Simulation summary

crystal; symmetry; theory; CIE 1976 lightness; a* value; CIELAB b*; CIELAB chroma C*
YbZn13; Fm-3c, No. 226; DFT (r2SCAN); 87; 0.00; -2; 2